intermetallic CaIn5Ga (space group P4/mmm) / r²SCAN / unit-cell volume (7 atoms) 180.6 Å³
InAl2BN4 (space group P3m1) / PET-OMat-S (machine-learned potential) / unit-cell volume (Z = 1) 85.92 Å³
MnTa2F12 (manganese tantalum fluoride) (space group R-3) / optB86b-vdW / cell volume V (hexagonal axes, Z = 3) 640.4 Å³ / volume per atom 14.23 Å³
intermetallic Co2PtCu (space group P-3m1) / r²SCAN / unit cell volume (Z = 9) 439.6 Å³